Formula  Symmetry  Theory  Unit-cell volume [Å³]  Number of formula units Z
TaWMo₂Si₈  Pmmm, No. 47  optB88-vdW  169.2  1